Simulation summary

crystal, space group, method, result
Zr5Hf, P6/mmm, r2SCAN, mean Bader charge (Hf) 0.31 e; mean Bader charge (Zr) -0.06 e
PaCsGeO5, C2/c, r2SCAN, mean Bader charge (Cs) 0.86 e; mean Bader charge (Pa) 3.03 e; mean Bader charge (Ge) 2.46 e; mean Bader charge (O) -1.27 e
Tl2AgRhF6, Fm-3m, r2SCAN, mean Bader charge (Tl) 0.90 e; mean Bader charge (Ag) 0.87 e; mean Bader charge (Rh) 1.61 e; mean Bader charge (F) -0.71 e
GaTeSe2, P1, r2SCAN+rVV10, mean Bader charge (Ga) 1.00 e; mean Bader charge (Te) 0.18 e; mean Bader charge (Se) -0.59 e
InMg2BaSi, I4mm, r2SCAN, mean Bader charge (Ba) 1.21 e; mean Bader charge (Mg) 1.40 e; mean Bader charge (In) -1.81 e; mean Bader charge (Si) -2.20 e
BiInAu4Sb2, I4/mmm, r2SCAN, mean Bader charge (Au) -0.61 e; mean Bader charge (In) 0.78 e; mean Bader charge (Bi) 0.63 e; mean Bader charge (Sb) 0.52 e
Au4Mg2YCa, P4/mmm, r2SCAN, mean Bader charge (Ca) 1.40 e; mean Bader charge (Y) 1.78 e; mean Bader charge (Mg) 1.54 e; mean Bader charge (Au) -1.57 e
Sn4AuPt3Sr2, P-4m2, r2SCAN, mean Bader charge (Sr) 1.45 e; mean Bader charge (Pt) -1.33 e; mean Bader charge (Au) -0.87 e; mean Bader charge (Sn) 0.49 e
Sc2Hf3Co2, C2/m, r2SCAN, mean Bader charge (Sc) 1.33 e; mean Bader charge (Hf) 0.58 e; mean Bader charge (Co) -2.20 e
Cs4BaCa3F12, Im-3m, r2SCAN, mean Bader charge (Cs) 0.91 e; mean Bader charge (Ba) 1.68 e; mean Bader charge (Ca) 1.67 e; mean Bader charge (F) -0.86 e
La3Ga4Cl, I4/mcm, r2SCAN, mean Bader charge (La) 1.43 e; mean Bader charge (Ga) -0.85 e; mean Bader charge (Cl) -0.91 e
MgPd6Al, P4/mmm, r2SCAN, mean Bader charge (Mg) 1.62 e; mean Bader charge (Pd) -0.56 e; mean Bader charge (Al) 1.75 e
SrRhPdSb2, P4/nmm, r2SCAN, mean Bader charge (Sr) 1.44 e; mean Bader charge (Rh) -0.63 e; mean Bader charge (Pd) -0.76 e; mean Bader charge (Sb) -0.03 e
Ga2Cu5S7, C2, r2SCAN, mean Bader charge (Cu) 0.62 e; mean Bader charge (Ga) 1.28 e; mean Bader charge (S) -0.81 e
CuNiSc, Cmcm, r2SCAN, mean Bader charge (Sc) 1.53 e; mean Bader charge (Ni) -1.04 e; mean Bader charge (Cu) -0.49 e
Ca2Ta2O7, Fd-3m, r2SCAN, mean Bader charge (Ca) 1.61 e; mean Bader charge (Ta) 3.07 e; mean Bader charge (O) -1.34 e
Ba2GaNbO6, Fm-3m, r2SCAN, mean Bader charge (Ba) 1.58 e; mean Bader charge (Ga) 2.00 e; mean Bader charge (Nb) 2.81 e; mean Bader charge (O) -1.33 e
PbRb2HBr5, Cmc2_1, r2SCAN+rVV10, mean Bader charge (Rb) 0.84 e; mean Bader charge (Pb) 1.20 e; mean Bader charge (H) 0.22 e; mean Bader charge (Br) -0.62 e
Ga6Cu4Ca, P-6m2, r2SCAN, mean Bader charge (Ca) 1.40 e; mean Bader charge (Cu) -0.43 e; mean Bader charge (Ga) 0.05 e
CsP2IO8, C2/m, r2SCAN, mean Bader charge (Cs) 0.93 e; mean Bader charge (P) 3.84 e; mean Bader charge (I) 2.83 e; mean Bader charge (O) -1.43 e
NaHg6In, Cmmm, r2SCAN, mean Bader charge (Na) 0.83 e; mean Bader charge (Hg) -0.21 e; mean Bader charge (In) 0.45 e
Y3P, Pnma, r2SCAN+rVV10, mean Bader charge (Y) 0.74 e; mean Bader charge (P) -2.21 e
InGeTe3, R-3, r2SCAN+rVV10, mean Bader charge (In) 0.89 e; mean Bader charge (Ge) 0.33 e; mean Bader charge (Te) -0.41 e
Fe13Ir3, Amm2, r2SCAN, mean Bader charge (Fe) 0.22 e; mean Bader charge (Ir) -0.95 e